Simulation summary

| Crystal | Symmetry | Theory | Result |
|---|---|---|---|
| Pb3Pt2Sn3O16 | P2, No. 3 | HSEsol | unit-cell volume 284.6 Å³; number of formula units Z 1; volume per atom 11.86 Å³ |
| TiNbPd8 | P4/m | r2SCAN | cell volume V 150.8 Å³; number of atoms in the cell 10; volume per atom 15.08 Å³ |
| BaAuZnIn | R3m, No. 160 | PBEsol | unit cell volume (hexagonal axes) 322.3 Å³; number of atoms in the cell 12; volume per atom 26.86 Å³ |
| NbN | Fm-3m | PBEsol | unit cell volume (Z = 4) 83.53 Å³; volume per atom 10.44 Å³ |
| AlCu | R-3m | PBEsol | unit cell volume (hexagonal axes, 6 atoms) 79.94 Å³ |
| VNiGa2 | P4/mmm, No. 123 | PBEsol | cell volume (Z = 1) 50.71 Å³ |
| CaMgAu2 | R-3m, No. 166 | r2SCAN | volume of the unit cell (hexagonal axes) 264.7 Å³; number of atoms in the cell 12 |
| LaCu2Zn2 | I4/mmm | AM05 | unit cell volume 176.7 Å³; number of formula units Z 2 |
| CsHg4In2Ga3Se6S6 | P1, No. 1 | r2SCAN | volume of the unit cell 596.4 Å³; number of formula units Z 1 |
| vacancy-ordered double perovskite Cs2WCl6 | Fm-3m | PBE | volume of the conventional unit cell (36 atoms) 1181 Å³ |
| Au2ZnCl4 | I-42m, No. 121 | LDA | unit-cell volume (14 atoms) 334.0 Å³; volume per atom 23.86 Å³ |
| V5Zn | Cmmm, No. 65 | r2SCAN+D3(BJ)-ATM | unit cell volume 157.9 Å³; number of atoms in the cell 12 |